First-principles data

Formula & Symmetry & Functional & E_form [eV per atom] \\
\hline
ordered CdS₀.₆Se₀.₄ & Cm, monoclinic & DFT (r2SCAN) & -0.8 \\